With r²SCAN+rVV10, we obtain for CuHo2KSe4 (Cmcm) a distance to the next valence band of 0.07 eV.
With HSE06, we obtain for the (10-10) surface plane of MgO6SiTe (P-31c) (top layer SiO2 (out of SiTeO2), then 2 O, Te (out of SiTeO2) and 2 O, from the bulk band edges) a surface ionization energy of 7.4 eV.
With r²SCAN, we obtain for Pd2ScZn2 (C2/m) a resistivity times mean free path along worst axis of 17.9 ×10⁻¹⁶ Ω m².
Calculations on Au3Ca4 (R-3m) with r²SCAN yield a volume of 27 Å³/atom.
With PET-OMat-S (machine-learned potential), we obtain for La4BiAs2Te (Imma) a transverse speed of sound in a polycrystal of 2.142 km/s and an elastic Debye temperature of 222.3 K.
Calculations on tetragonal KN3(100)/trigonal PtS2(0001) with r²SCAN+rVV10 yield a work of separation of 0.28 J/m², a shortest distance across of 3.13 Å and an interface dipole of -0.30 eV.
Calculations on AgCTi2 (P-3m1) with PBEsol yield a net moment of 0.0 μB/atom.
Calculations on a tetragonal ThOS(001)/defect chalcopyrite ZnIn2Se4(001) stack, coincidence cell 2 with r²SCAN+rVV10 with HSE06 band edges yield a valence offset (film less substrate) of -0.671 eV and a conduction offset (film less substrate) of -0.639 eV.
Calculations on Al3CoY2 (R-3m) with r²SCAN yield a states at the Fermi level of 0.53 per eV per atom.
Calculations on the 155Gd Mössbauer spectrum of CGd2O7Si (P-1) with r²SCAN yield a mean isomer shift against a source in SmPd3 of 0.58 mm/s.
Calculations on La2PdPt3Si4 (P-4m2) with r²SCAN yield a volume of 18 Å³/atom.
Calculations on Pb2ZrTiO6 (lead zirconate titanate 50/50) (Pm) with r²SCAN yield an energy above hull of 30 meV/atom, a cohesive energy of 5.92 eV/atom, a density of 7.85 g/cm³ and a formation energy with spin-orbit coupling of -2.551 eV/atom.
Calculations on La2N3Ni (Immm) with r²SCAN+SOC yield an orbital moments (spins along c, Ni) of 0.025 μB.
With HSE06, we obtain for a cobalt atom occupying a copper lattice site in AlCu2InS4 (I-4) (site 2a at 0 0 0) a transition level above valence band (+1/0) of 1.30 eV and a transition level below conduction band (+1/0) of 0.77 eV.
Calculations on Na4O4Ru (I4/m) with r²SCAN yield a volume of 13 Å³/atom.
With r²SCAN+SOC, we obtain for CrF6In (C2/m) a magnetic anisotropy constant of 0.10 MJ/m³, a magnetic anisotropy energy of 0.063 meV per magnetic atom, a magnetic anisotropy field of 0.72 T, a magnetic hardness parameter of 1.02, a bound on the energy product of 24 kJ/m³ and a spin magnetisation of 0.35 T.
With r²SCAN, we obtain for Cs2Cu3AcF12 (R-3m) a sizes of spin moments (with spin-orbit coupling, Cu) of 0.95 μB and a net spin moment (with spin-orbit coupling) of 3.99 μB per formula unit.
With r²SCAN+rVV10, we obtain for C24H30N8NiO12 (P-1) a net moment of 0.0 μB/atom.
Calculations on hole carriers in pseudobrookite-type Ga2O5Ti with HSE06+SOC yield a Seebeck coefficient at 900 K (doping 1e+18 per cm³) of 795 μV/K, a Seebeck coefficient at 900 K (doping 1e+19 per cm³) of 597 μV/K, a Seebeck coefficient at 900 K (doping 1e+20 per cm³) of 399 μV/K and a Seebeck coefficient at 900 K (doping 1e+21 per cm³) of 209 μV/K.
Calculations on PtSiZn (Pnma) with r²SCAN yield a colour CIELAB (L*) of 79, a colour CIELAB (a*) of -2, a colour CIELAB (b*) of 4 and a colour CIELAB (C*) of 5.
Calculations on BiO6PdSn (P-31c) with r²SCAN yield a shear modulus of 71.2 GPa, a Young's modulus of 184 GPa, a Poisson ratio of 0.29, a density of 7.74 g/cm³, a hydrostatic bulk modulus of 143 GPa and a universal anisotropy index of 0.54.
With PBEsol+DMFT at 600 K with no U on the anions and a fixed double counting, we obtain for GaNiS2 (I2_12_12_1) (double counting: fixed, bands: pbesol, kelvin: 600) a magnetic ions' share of the states at the poorer edge of the gap by DMFT, taken as 0 if there is no gap or a wide band sets it of 63 %.
With PBEsol, we obtain for Al5FeHf (P4/mmm) a volume of 16 Å³/atom.
Calculations on In2Mg4Y (P4_2/mnm) with r²SCAN yield a states at the Fermi level per eV per atom of its element (Y 4d) of 1.16, a states at the Fermi level per eV per atom of its element (In 5s) of 0.041 and a states at the Fermi level per eV per atom of its element (In 5p) of 0.48.